DFT results

According to DFT (LDA), In2PSb (I-42d) has a conventional cell volume of 461.6 Å³ and a number of formula units Z of 4.

According to DFT-r2SCAN, δ-TaNi3 has a conventional cell volume of 96.15 Å³, a number of formula units Z of 2 and a volume per atom of 12.02 Å³.

According to BEEF-vdW, sodium hydrogen selenide (NaHSe) (P4/nmm) (remark: doubtful: it relaxed to a cell whose proportions differ from the given one's by over 8%) has a conventional cell volume of 153.3 Å³, a number of formula units Z of 2 and a volume per atom of 25.56 Å³.

At the r2SCAN+rVV10 level, BaCoSi2O6 (I4/mmm) shows a conventional cell volume of 540.4 Å³ and a number of formula units Z of 4.

According to DFT-PBEsol, Co4PdPt3 (I4/mmm) has a conventional cell volume of 206.0 Å³, a number of formula units Z of 2 and a volume per atom of 12.88 Å³.

According to r2SCAN+D3(BJ), orthorhombic SiS2 (Ibam) has a conventional cell volume (12 atoms) of 289.6 Å³.

At the DFT-PBEsol level, CaZn3O4 (P-4m2) shows a conventional cell volume of 103.4 Å³ and a number of atoms in the cell of 8.

At the AM05 level, β-SrCN2 (R-3m) shows a conventional cell volume (hexagonal axes, Z = 3) of 205.7 Å³.

According to DFT-r2SCAN, Cr2AgCu (P4/mmm) has a conventional cell volume of 58.33 Å³ and a number of atoms in the cell of 4.

At the r2SCAN+U level, Ni3(P2O7)2 (P1) shows a conventional cell volume of 480.9 Å³, a number of formula units Z of 2 and a volume per atom of 11.45 Å³.

According to MS1, LaAlSn (P-6m2) has a conventional cell volume (3 atoms) of 79.01 Å³.

According to r2SCAN+U, NaMn6(P3O10)(P2O7)2 (P2_1/m) has a conventional cell volume of 900.6 Å³, a number of formula units Z of 2 and a volume per atom of 11.85 Å³.

At the r2SCAN+rVV10 level, La3Pd4In7 (C2/m) shows a conventional cell volume (28 atoms) of 641.2 Å³ and a volume per atom of 22.90 Å³.

At the r2SCAN+rVV10 level, NiAl2Se4 (P-3m1) shows a conventional cell volume (Z = 1) of 157.7 Å³.

At the optB88-vdW level, PbS2 (Pnnm) shows a conventional cell volume of 175.7 Å³ and a number of formula units Z of 2.

According to r2SCAN+U, CaCoOsO6 (P312) has a conventional cell volume (Z = 1) of 108.2 Å³.

According to CHGNet 0.3.0 (machine-learned potential), Pd8TeS (P-4) has a conventional cell volume of 163.6 Å³ and a number of formula units Z of 1.

According to MACE-MPA-0 (machine-learned potential), Ba2PtNi3 (R-3m) has a conventional cell volume (hexagonal axes, Z = 3) of 357.2 Å³ and a volume per atom of 19.84 Å³.

According to PET-OMat-S (machine-learned potential), Ru3Ni (P4/mmm) has a conventional cell volume of 52.48 Å³ and a number of atoms in the cell of 4.

According to mBEEF, KAgC2 (P4/mmm) has a conventional cell volume of 98.26 Å³, a number of formula units Z of 1 and a volume per atom of 24.57 Å³.

At the DFT-r2SCAN level, BaPb2S3 (Immm) shows a conventional cell volume of 345.3 Å³ and a number of formula units Z of 2.

According to SevenNet-l3i5 (machine-learned potential), Sr2PbSnO6 (P4/mmm) has a conventional cell volume of 148.7 Å³ and a number of atoms in the cell of 10.

According to r2SCAN+D3(BJ)-ATM, C5H6N2O5 (P-1) has a conventional cell volume (Z = 2) of 326.3 Å³.

At the vdW-DF-cx level, Sc2HfPd (P4/mmm) shows a conventional cell volume (Z = 1) of 79.24 Å³ and a volume per atom of 19.81 Å³.

At the GAM level, Y2FeZnC (P4/mmm) shows a conventional cell volume of 91.60 Å³ and a number of atoms in the cell of 5.

At the MACE-MPA-0 (machine-learned potential) level, Ga8As3PSb4 (R-3m) shows a conventional cell volume (hexagonal axes, 48 atoms) of 1016 Å³.

At the SevenNet-0 (machine-learned potential) level, Cs2PtF4Cl2 (I4/mmm) shows a conventional cell volume of 436.4 Å³ and a number of atoms in the cell of 18.

According to r2SCAN+U, Sr7Cu16HgO24 (Pmm2) has a conventional cell volume of 629.8 Å³ and a number of atoms in the cell of 48.

At the r2SCAN+rVV10 level, AlSbO4 (Pna21) shows a conventional cell volume of 239.5 Å³ and a number of formula units Z of 4.

According to DFT-r2SCAN, aluminum arsenide (AlAs) has a conventional cell volume (Z = 4) of 182.9 Å³ and a volume per atom of 22.87 Å³.

According to rev-vdW-DF2, ScS2 (R3m) has a conventional cell volume (hexagonal axes) of 196.9 Å³ and a number of atoms in the cell of 9.

According to MS2, BaV6O11 (P6_3/mmc) has a conventional cell volume (Z = 2) of 388.8 Å³.